Calculated properties

PBE+U predicts that Fe2B2O5 in P-1 (remark: other calculations of this phase find no net moment) has a net moment per formula unit of 4.00 μB.
r²SCAN gives Rb2ZrO3 in Cmcm a total spin moment per formula unit of 0.00 μB.
r2SCAN+rVV10 gives Ag2HgSiTe4 in I-42m a net moment m per formula unit of 0.00 μB.
r²SCAN predicts that Sr2Hf3Te2 in I4/mmm has a net magnetisation of 0.00 μB per formula unit.
GGA-PBE gives TlSbSe2 in P21/m a net magnetic moment of 0.00 μB/formula unit.
r2SCAN+rVV10 predicts that Ta6ReAu in P4/mmm has a total magnetic moment per formula unit of 0.00 μB.
GGA-PBEsol predicts that PbCrF6 in R-3m (remark: another spin order may be lower) has a net moment of 2.0 μB/formula unit.
rSCAN predicts that MnFe3 in P4/mmm (remark: other calculations of this phase find no net moment) has a total spin moment of 7.58 μB/formula unit.